Calculated properties

formula & symmetry & functional & remark & magnetic moment per formula unit [μB] \\
\hline
lithium oxide (Li7O3) & R-3m, rhombohedral & r²SCAN & the magnetic order is undecided & 0.95 \\
CdFeTi(PO4)3 & R3c, rhombohedral & r²SCAN+U & - & 0.00 \\
RbZn7Sc15HfO32 & Cm & r²SCANh & - & 0.00 \\
scandium tantalum oxide (ScTa2O6) & P321, trigonal & r²SCAN & - & 0.95 \\
defect chalcopyrite ZnGa2S4 & I-4 & r²SCAN & - & 0.00 \\
nickel hafnium titanium oxide (Ni2HfTiO6) & R3, rhombohedral & GGA-PBEsol & another spin order may be lower & 4.0 \\
β-NiZn & Pm-3m, cubic & r²SCAN & - & 0.19 \\
sodium indium sulfide (NaInS2) & R-3m, rhombohedral & r²SCAN & - & 0.00 \\